* B19 MoIr (space group Pmma), -2% uniaxial strain along [001]: HSE06 wavenumber of the lowest-lying optical phonon at the Brillouin zone centre (negative if imaginary) -63.67 cm⁻¹
* Pt2Te3 (space group R-3m): r2SCAN+rVV10 percentage change in lattice constant a for a volume change of 1% 0.10, % change in c per 1% change in cell volume 0.80
* largely disordered Be3Hf on amorphous Al2O3 with 7 O/nm² between them: r2SCAN with HSE06 band edges (remark: a learned potential made the glass; doubtful) EF − Ev at the interface 4.977 eV
* K4PbU3O12 (space group Im-3m): r2SCAN B/G ratio 2.37, longitudinal sound velocity 5.07 km/s, S-wave velocity VS 2.64 km/s, vm 2.95 km/s, Debye temperature (ΘD) 344 K, κL,min 0.88 W m⁻¹ K⁻¹
* Nd2O3 (space group Ia-3), at 600 K: r2SCAN phonon thermal conductivity 4.8 W m⁻¹ K⁻¹, isotopically pure lattice thermal conductivity 4.9 W m⁻¹ K⁻¹, polycrystalline lattice thermal conductivity (100 nm grain size) 3.1 W m⁻¹ K⁻¹, lattice contribution to the thermal diffusivity 2.1 mm²/s, isochoric heat capacity Cv 2.29 MJ/(m³ K), anharmonic phonon linewidth as a percentage of phonon frequency (weighted by heat capacity) 3.7
* Co2ZnSn4 (space group R-3m), neutral Zn-on-Sn antisite (9-fold site), 28-atom cell, from the pure elements: PBEsol formation energy E_f 0.73 eV
* Cr2C (dichromium carbide) (space group P-31m): r2SCAN+SOC MAE/V 0.35 MJ/m³, magnetocrystalline anisotropy energy 0.034 meV per magnetic atom
* SnS2 (stannic sulfide) (space group Fd-3m), (210)-oriented surface, outermost layer 0.5 S (out of SnS2), subsurface SnS1.5 (out of SnS2) and SnS2: r2SCAN energy of occupied surface states above the valence band maximum 0.50 eV, mean in-plane tensile surface stress -0.2 N/m
* monoclinic As2Se3 (space group P21/c), start: r²SCAN: G0W0 from r2SCAN lowest direct r2SCAN+G0W0 bandgap 2.44 eV, smallest vertical gap minus band gap by single-shot GW on r2SCAN orbitals 0.26 eV [measured: As2Se3 (phase not stated): smallest direct gap = 2.0 eV (single crystal, 300 K, optical absorption)]
* ordered SrRuGe0.5Si0.5 (space group P4mm): r2SCAN B0 36 GPa
* ZnPdGaO4 (space group C2/m), (11-1)-oriented surface, outermost layer 2 O, subsurface PdGa: r2SCAN work function 5.89 eV
* SnO (space group Cmce), electrons: HSE06+SOC (PF/τ)_max (300 K) 11 ×10¹⁰ W/(m K² s), (PF/τ)_max (600 K) 31 ×10¹⁰ W/(m K² s), (PF/τ)_max (900 K) 57 ×10¹⁰ W/(m K² s)
* Sr3OSe2 (space group P-3m1): LDA (remark: doubtful: it includes the strain energy of another functional's geometry) formation enthalpy -2.27 eV/atom
* Ba3Zn4Si4 (space group Immm): r2SCAN D(EF) 0.23 per eV per atom
* PtAgCuAl3 (space group Pmm2), neutral antisite Pt on the Ag sublattice, 24-site supercell, all Δμ = 0 relative to the elemental phases: r2SCAN formation energy E_f -1.04 eV
* RbGaH4 (space group F-43m): MACE-MPA-0 (machine-learned potential) formation enthalpy -0.27 eV/atom
* KBaNbSe4 (space group P2_1/m): r2SCAN+rVV10 convex hull distance ΔE_hull 0.0 meV/atom, cohesive energy per atom 4.47 eV/atom, crystal density 4.28 g/cm^3
* C16H19CrS2 (space group P-1): r2SCAN+rVV10 EFG Vzz (Cr) 2.39 ×10²¹ V/m², Cr quadrupolar asymmetry parameter ηQ 0.67, abs(CQ) for Cr 8.66 MHz, highest nuclear quadrupole resonance frequency of chromium 4.64 MHz
* GaMo3O6 (space group R-3): r2SCAN crystal density 6.11 g/cm^3, energy relative to the most stable decomposition products 73 meV/atom, cohesive energy per atom 5.56 eV/atom
* As2Se2S (space group C2/m), antisite S on the As sublattice, 4i position, fractional coordinates 0.11, 0, 0.42: r2SCAN+rVV10 with HSE06 band edges (remark: further charges may be stable) (+1/-1) charge transition level above the VBM 0.23 eV, (+1/-1) charge transition level below the CBM 0.88 eV, (-1/-3) charge transition level above the VBM 0.73 eV, (-1/-3) charge transition level below the CBM 0.38 eV
* Mn2FeAl (space group Imm2): r2SCAN B0 105 GPa
* Na(111) (Im-3m) deposited on Co2AlSi2(0001) (P-3m1): r2SCAN+rVV10 ideal work of separation (W_sep) 1.39 J/m², minimum atom–atom distance between film and substrate 2.88 Å, contact potential difference Φ(Na) − Φ(Co2AlSi2) -2.45 eV
* W2Fe5AlB2 (space group P4/mbm): r2SCAN largest local spin moment inside an integration sphere 0.77 μB
* TaMoIr2 (space group Cmmm): LDA formation enthalpy -0.46 eV/atom